Sc6OsBi2 (space group P-62m) by r2SCAN => total magnetic moment per formula unit 0.00 μB
Na4SnS4 (space group P-42_1c, no. 114) by r2SCAN+rVV10 => magnetic moment 0.00 μB per formula unit
Co2RuNiCu3 (space group Amm2) by vdW-DF2 (remark: another spin order may be lower) => net magnetisation 1.20 μB per formula unit
TaRu2 (space group P-3m1, no. 164) by r2SCAN => total spin moment 0.00 μB per formula unit